Simulation summary

At the r²SCAN level, FeNi5Cu2 (I4/mmm) shows a 3d-projected local density of states at the Fermi level per eV per iron atom of 0.31, a 3d-projected local density of states at the Fermi level per eV per nickel atom of 0.56 and a 3d-projected local density of states at the Fermi level per eV per copper atom of 0.17. At the r²SCAN level, CaAgZnGe2 (I-4m2) shows a 3d-projected local density of states at the Fermi level per eV per calcium atom of 0.15, a 4d-projected local density of states at the Fermi level per eV per silver atom of 0.059, a 3d-projected local density of states at the Fermi level per eV per zinc atom of 0.008, a 4s-projected local density of states at the Fermi level per eV per germanium atom of 0.024 and a 4p-projected local density of states at the Fermi level per eV per germanium atom of 0.28. At the r²SCAN level, TbIrGe2 (Immm) shows a 5d-projected local density of states at the Fermi level per eV per terbium atom of 0.38, a 5d-projected local density of states at the Fermi level per eV per iridium atom of 0.30, a 4s-projected local density of states at the Fermi level per eV per germanium atom of 0.021 and a 4p-projected local density of states at the Fermi level per eV per germanium atom of 0.18. According to r²SCAN, La5CoGe2 (Pbam) has a 5d-projected local density of states at the Fermi level per eV per lanthanum atom of 0.62, a 4f-projected local density of states at the Fermi level per eV per lanthanum atom of 0.064, a 3d-projected local density of states at the Fermi level per eV per cobalt atom of 0.22, a 4s-projected local density of states at the Fermi level per eV per germanium atom of 0.006 and a 4p-projected local density of states at the Fermi level per eV per germanium atom of 0.17. At the r²SCAN+rVV10 level, La3PS2 (P-3m1) shows a 5d-projected local density of states at the Fermi level per eV per lanthanum atom of 0.58, a 4f-projected local density of states at the Fermi level per eV per lanthanum atom of 0.12, a 3p-projected local density of states at the Fermi level per eV per phosphorus atom of 0.070 and a 3p-projected local density of states at the Fermi level per eV per sulfur atom of 0.051. At the r²SCAN level, Y3Cu2Si3 (Cmcm) shows a 4d-projected local density of states at the Fermi level per eV per yttrium atom of 1.04, a 3d-projected local density of states at the Fermi level per eV per copper atom of 0.10 and a 3p-projected local density of states at the Fermi level per eV per silicon atom of 0.19. According to r²SCAN, Mg2IrPt (Fm-3m) has a 5d-projected local density of states at the Fermi level per eV per iridium atom of 0.47 and a 5d-projected local density of states at the Fermi level per eV per platinum atom of 0.19. At the r²SCAN level, Rh4Pt3Cu (C2/m) shows a 4d-projected local density of states at the Fermi level per eV per rhodium atom of 1.44, a 5d-projected local density of states at the Fermi level per eV per platinum atom of 1.08 and a 3d-projected local density of states at the Fermi level per eV per copper atom of 0.37.